compound	symmetry	method	result
ordered Hf0.25Zr0.25Ti0.5O2	P2	PBE	unit-cell volume 156.6 Å³; number of atoms in the cell 12
manganese platinum gold antimonide Mn3PtAu2Sb3	P3m1	PET-OMat-S (machine-learned potential)	unit-cell volume 195.4 Å³; number of atoms in the cell 9
zircon scandium orthovanadate	-	PBEsol	unit-cell volume 278.4 Å³; number of formula units Z 4
strontium copper hydride SrCuH	R-3m	r²SCAN	unit-cell volume (hexagonal axes, Z = 6) 348.7 Å³
Ga2AlP2As	P-3m1	GFN1-xTB (tight binding)	unit-cell volume 109.8 Å³; number of formula units Z 1; volume per atom 18.30 Å³
tin arsenide Sn5As3	R3m	PET-OMAD-S (machine-learned potential)	unit-cell volume (hexagonal axes, 24 atoms) 584.9 Å³
Al4PAs2Sb	P3m1	LDA	unit-cell volume 185.1 Å³; number of formula units Z 1
copper chloride Cu2Cl3	R-3c	LDA	unit-cell volume (hexagonal axes, Z = 6) 508.6 Å³; volume per atom 16.95 Å³
CrGeTe2	Pnnm	PBEsol	unit-cell volume 194.0 Å³; number of atoms in the cell 8
Mn15Ni16Sn	Fm-3m	r²SCAN	unit-cell volume (128 atoms) 1617 Å³
MgSc4In2HfO12	C2	PBE	unit-cell volume (Z = 2) 581.2 Å³; volume per atom 14.53 Å³
rock-salt RbCl	Fm-3m	MS2	unit-cell volume 286.6 Å³; number of atoms in the cell 8
strontium cobalt tungstate	C2/m	r²SCAN+U	unit-cell volume (Z = 2) 249.8 Å³; volume per atom 12.49 Å³
scheelite-type calcium molybdenum oxide	I4_1/a	BEEF-vdW	unit-cell volume (24 atoms) 329.3 Å³
PbSi3C3Sn	R3m	optB88-vdW	unit-cell volume (hexagonal axes) 377.8 Å³; number of formula units Z 3
intermetallic MgHfNi2	Fm-3m	r²SCAN	unit-cell volume (Z = 4) 234.2 Å³
iron(III) oxychloride	Pmmn	rev-vdW-DF2	unit-cell volume 94.22 Å³; number of formula units Z 2
ScFClI	R3m	r²SCAN+D3(BJ)	unit-cell volume (hexagonal axes) 262.3 Å³; number of atoms in the cell 12
MgCd2SeSTe	Cm	HSE06	unit-cell volume (Z = 2) 347.0 Å³
Sn4C3Ge	P-43m	PBE+D3(BJ)	unit-cell volume (Z = 1) 154.2 Å³
Al2Sn2O7	C2/c	PBEsol	unit-cell volume 572.0 Å³; number of atoms in the cell 44
intermetallic Au3Be4	I4/mmm	r²SCAN	unit-cell volume 171.4 Å³; number of formula units Z 2; volume per atom 12.24 Å³
K2CdGeSe2S2	C2	r²SCAN	unit-cell volume (16 atoms) 420.9 Å³; volume per atom 26.30 Å³
intermetallic IrSn2	Fm-3m	PBE	unit-cell volume 266.4 Å³; number of atoms in the cell 12
CaF2-type nickel disilicide	-	PBE	unit-cell volume (Z = 4) 161.3 Å³; volume per atom 13.44 Å³
BaSrCuO2F2	Cmcm	r²SCAN	unit-cell volume 436.4 Å³; number of atoms in the cell 28
strontium lead tin oxide Sr2PbSnO6	P2_1/c	HSE06	unit-cell volume (Z = 2) 277.3 Å³
intermetallic TaPt	Pm-3m	PBEsol	unit-cell volume (2 atoms) 33.11 Å³; volume per atom 16.55 Å³
HgZn7SeTe7	Pm	PET-OMat-S (machine-learned potential)	unit-cell volume 474.7 Å³; number of formula units Z 1
cadmium metatantalate	C2/m	MACE-MPA-0 (machine-learned potential)	unit-cell volume (18 atoms) 250.9 Å³; volume per atom 13.94 Å³
intermetallic HfZnCuAl	F-43m	HISS	unit-cell volume 247.2 Å³; number of atoms in the cell 16
MoPt2-type VPt2	-	BLYP	unit-cell volume 92.88 Å³; number of atoms in the cell 6